First-principles data

optB86b-vdW gives Heusler Ni₂HfAl a unit-cell volume (Z = 4) of 221.6 Å³. PBEsol gives Sc₄N₂O₃ (space group C2/m) a volume of the conventional unit cell of 219.3 Å³ and a number of formula units Z of 2. SevenNet-0 (machine-learned potential) predicts that ceria (CeO₂) has a unit cell volume (12 atoms) of 163.2 Å³. PBE+U predicts that the europium iron cobalt carbide EuFeCo₃C (space group P6/mmm) has a unit-cell volume (12 atoms) of 152.6 Å³ and a volume per atom of 12.72 Å³. PBEsol gives intermetallic UCuBi₂ (space group P4/nmm) (remark: not the ground state) a volume of the unit cell of 186.8 Å³, a number of atoms in the cell of 8 and a volume per atom of 23.35 Å³. PBE gives the sodium gold bromide NaAuBr₂ (space group R3̄m) a unit cell volume (hexagonal axes) of 431.0 Å³ and a number of formula units Z of 3. PBEsol gives wurtz-kesterite Ag₂ZnSiS₄ a volume of the unit cell (16 atoms) of 323.0 Å³ and a volume per atom of 20.19 Å³. PBEsol gives In2AgZn (space group P4mm) a cell volume V of 80.60 Å³ and a number of formula units Z of 1. PBEsol predicts that In₂Ga₃P₄Sb (space group Cm) has a cell volume V of 472.0 Å³, a number of atoms in the cell of 20 and a volume per atom of 23.60 Å³. PBEsol+D3(BJ) gives GeSiN₂O (space group Cm) a cell volume V (Z = 4) of 248.6 Å³. SevenNet-0 (machine-learned potential) gives intermetallic Cr₂Fe₃Sn₃ (space group Pmmm) a unit-cell volume (Z = 1) of 123.0 Å³ and a volume per atom of 15.38 Å³. r²SCAN+rVV10 predicts that the rubidium sodium thallium phosphide Rb₂NaTlP₂ (space group Ibam) has a unit cell volume (24 atoms) of 704.6 Å³ and a volume per atom of 29.36 Å³. PET-OMat-S (machine-learned potential) gives the tungsten titanium nitride WTi₃N₄ (space group Cmm2) a unit-cell volume of 157.1 Å³ and a number of formula units Z of 2. r²SCAN+rVV10 gives Rb2ZnTe4 (space group Cmcm) a volume of the conventional unit cell of 1003 Å³ and a number of atoms in the cell of 28. r2SCAN predicts that Si3B4O12 (space group Cmc21) has a unit-cell volume (152 atoms) of 3598 Å³. r2SCAN gives Cs₂Ag₂SiF₁₂ (space group C2/m) a cell volume (34 atoms) of 605.9 Å³. r2SCAN predicts that intermetallic Ca₃Cu₄Sn₇ (space group C2/m) has a volume of the conventional unit cell (Z = 2) of 626.1 Å³ and a volume per atom of 22.36 Å³. PET-OMat-S (machine-learned potential) predicts that V9Nb4 (space group R-3m) has a unit cell volume (hexagonal axes) of 593.0 Å³ and a number of formula units Z of 3. rev-vdW-DF2 predicts that the potassium bismuth selenide KBiSe₂ (space group R3̄m) has a unit cell volume (hexagonal axes) of 362.9 Å³, a number of atoms in the cell of 12 and a volume per atom of 30.24 Å³. r2SCAN predicts that Mn2Co (space group Pnma) has a conventional cell volume (Z = 4) of 152.4 Å³. r²SCAN+U+rVV10 predicts that the sodium silver manganese chloride Na₂Ag₂MnCl₆ (space group C2/m) has a cell volume V (Z = 2) of 486.2 Å³. PET-MAD-S 1.6 (machine-learned potential) gives the actinium lutetium telluride AcLuTe₃ (space group Cmcm) a cell volume (Z = 4) of 693.4 Å³. PET-OMAD-S (machine-learned potential) gives SnSi₄C₅ (space group Cm) a unit-cell volume (20 atoms) of 226.1 Å³ and a volume per atom of 11.30 Å³. r2SCAN gives the calcium uranium nitride Ca₄UN₄ (space group C2/m) a unit cell volume of 307.3 Å³ and a number of formula units Z of 2. HSE12s gives the strontium calcium silicide SrCa₂Si (space group P4/mmm) a cell volume V (Z = 1) of 140.1 Å³ and a volume per atom of 35.02 Å³. r²SCAN+D3(BJ)-ATM predicts that NbZr4TiN6 (space group P4mm) has a volume of the unit cell (Z = 1) of 136.8 Å³. MACE-MPA-0 (machine-learned potential) gives the rubidium molybdenum fluoride Rb₂MoF₆ (space group P3̄m1) a cell volume of 169.9 Å³, a number of atoms in the cell of 9 and a volume per atom of 18.87 Å³. r2SCAN gives the cadmium zinc telluride Cd₄ZnTe₅ (space group I4̄) a volume of the conventional unit cell (20 atoms) of 675.6 Å³. EAM (force field) predicts that intermetallic Fe₂Pd₃Pt₂Ni (space group Pmm2) has a volume of the unit cell (Z = 1) of 107.8 Å³ and a volume per atom of 13.47 Å³. PET-OMAD-S (machine-learned potential) gives the niobium nitride NbN (space group I4₁md) a unit-cell volume of 85.43 Å³, a number of formula units Z of 4 and a volume per atom of 10.68 Å³. r2SCAN gives skutterudite CoSb₃ a cell volume (32 atoms) of 742.7 Å³. r2SCAN gives double perovskite Sr₂YSbO₆ a conventional cell volume of 281.2 Å³ and a number of formula units Z of 2.